Calculated properties

Zr4Pt2N (space group Fd-3m) was studied in DFT (r2SCAN), where its volume at 300 K equals 17.61 Å³/atom, its density at 300 K equals 10.36 g/cm³, its static bulk modulus equals 182 GPa and its bulk modulus at 0 K equals 180 GPa.